Computed values

Q: What does r2SCAN+rVV10 give for a nanosheet of InGaSSe2 [R3m, rhombohedral] (layer count 3) (remark: doubtful)?
A: The work function is 3.58 eV.

Task: estimate the r2SCAN+U result for SrLa2Co3O9 [P-1, triclinic].
Answer: energy of formation -2.33 eV per atom

Q: What does r2SCAN give for La12AlGe5 [Immm]?
A: The field gradient Vzz (Al) is -1.66 ×10²¹ V/m², the field gradient's asymmetry (Al) is 0.85, the quadrupole coupling size (Al) is 5.89 MHz and the highest NQR line (Al) is 1.60 MHz.

Q: What does r2SCAN give for SrCaPd2As2 [P-3m1]?
A: The absorption of a small sphere in water (400 to 700 nm) is 26 μm²/μm³ and the absorption of a small sphere in water (700 to 1350 nm) is 8.2 μm²/μm³.

Task: estimate the r2SCAN+rVV10 result for LaYAu2Bi4 [P4mm, tetragonal].
Answer: electrons per atom (filled shells, La 5d) 2.3, band centre from the Fermi level (filled shells, La 5d) -2.53 eV, electrons per atom (filled shells, La 4f) 0.2, band centre from the Fermi level (filled shells, La 4f) -1.49 eV, electrons per atom (filled shells, Y 4d) 2.1 and band centre from the Fermi level (filled shells, Y 4d) -2.67 eV

Task: estimate the r2SCAN + spin-orbit coupling result for Ba4In2Se2S5 [P4/mbm, tetragonal].
Answer: valence spin splitting 0.00 meV, valence spin splitting coefficient α 0.00 eV Å, conduction spin splitting 0.00 meV and conduction spin splitting coefficient α 0.00 eV Å

Task: estimate the r2SCAN+rVV10 result for F-43m AlP(110) on P-3m1 BaMg2P2(0001).
Answer: work of separation 0.968 J/m², shortest distance across 2.43 Å and interface dipole 1.75 eV

Task: estimate the r2SCAN result for HfZr3CN3 [Pm-3m, cubic].
Answer: absorption of a small sphere in water (400 to 700 nm) 45 μm²/μm³ and absorption of a small sphere in water (700 to 1350 nm) 1.9 μm²/μm³

Task: estimate the PBEsol result for MnCo2In [Fm-3m, cubic].
Answer: bulk modulus 181 GPa

Task: estimate the r2SCAN result for TiRu7O16 [Immm, orthorhombic].
Answer: highest mode slope 4.8 cm-1/GPa, highest mode Gruneisen parameter 1.70, least Gruneisen parameter of modes from 50 cm-1 -3.5 and bulk modulus 258 GPa

Q: What does r2SCAN+rVV10 give for CsBaPTe4 [P2_1/m, monoclinic]?
A: The electrons per atom (filled shells, Cs 5p) is 6.0, the band centre from the valence band top (filled shells, Cs 5p) is -8.57 eV, the electrons per atom (filled shells, Ba 5p) is 6.0, the band centre from the valence band top (filled shells, Ba 5p) is -13.09 eV, the electrons per atom (filled shells, P 3p) is 3.2 and the band centre from the valence band top (filled shells, P 3p) is -5.63 eV.

Task: estimate the HSE06 result for CsWO2F3 [Imma, orthorhombic].
Answer: theoretical band gap 5.78 eV

Task: estimate the r2SCAN result for a (11-21)-oriented PrPdPb surface [P-62m, hexagonal] (2 Pd termination above 2 Pr).
Answer: work function 3.39 eV

Task: estimate the r2SCAN+rVV10 result for KLi2LaSb2 [P-3m1, trigonal].
Answer: hole mass (in the ab plane) 0.71 m_e and hole mass (along c) 0.39 m_e

Q: What does SevenNet-0 (machine-learned potential) give for Ta2V4CN2 [C2, monoclinic]?
A: The lowest optical phonon at the zone centre (negative if imaginary) is 86.56 cm⁻¹.

Q: What does PBEsol give for sodium azide [P4/mmm, tetragonal]?
A: The volume is 13.4 Å³ per atom.